formula & space group & theory & magnitude of e²qQ/h at the Br site [MHz] & highest nuclear quadrupole resonance frequency of bromine [MHz] \\
\hline
C$_{12}$H$_{11}$BrO$_{4}$S & P$\bar{1}$ & r²SCAN+rVV10 & 545 & 273 \\